Computed values

zincblende AlSb, temperature: 300, mass of: Al, mass: 69.7 by Boltzmann equation in r2SCAN+rVV10, with Al's mass set to 69.7 -> share of the lattice thermal conductivity that is tunnelling between modes at 300 K by the Boltzmann equation in r2SCAN, with one element's mass changed 0.44 %, share of the heat-carrying phonons' scattering that is by four-phonon collisions at 300 K by the Boltzmann equation in r2SCAN, with one element's mass changed 29.0 %, free path beyond which half of the heat is carried at 300 K by the Boltzmann equation in r2SCAN, with one element's mass changed 1169.1 nm, lattice thermal conductivity along a at 300 K by the Boltzmann equation in r2SCAN, with one element's mass changed 52.94 W/(m K), lattice thermal conductivity along b at 300 K by the Boltzmann equation in r2SCAN, with one element's mass changed 52.94 W/(m K), lattice thermal conductivity along c at 300 K by the Boltzmann equation in r2SCAN, with one element's mass changed 52.94 W/(m K)
ordered Cs0.75K0.25F (R3m, no. 160) by GGA-PBEsol -> calculated smallest direct gap 5.170 eV
C10H10Cl2N2O8 (P21/c, no. 14) by r2SCAN + spin-orbit coupling -> r2SCAN gap with the coupling 2.81 eV
A15 Nb3Ir, (1 0 0) surface, terminated by Nb over Nb2Ir by r2SCAN meta-GGA -> work function 3.8 eV
Pb3SnTe4 (P4/mmm, no. 123), (1 1 1) surface, terminated by half a plane of SnTe over PbTe, from the bulk band edges by r2SCAN+rVV10 -> surface ionization energy 4.3 eV
LuIn2 (P6/mmm, no. 191) by GGA-PBEsol -> density of states within about 0.2 eV of the Fermi level 0.392 states/eV per atom, mean Fermi velocity 6.240 10⁵ m/s
CaHgC4N4S4 (I-4, no. 82) by r2SCAN+SOC (remark: doubtful) -> hole mass (harmonic mean over directions) 3.207 m_e
BeZn4S4Te (R3m, no. 160) by HSE06 hybrid DFT -> volume 20 Å³ per atom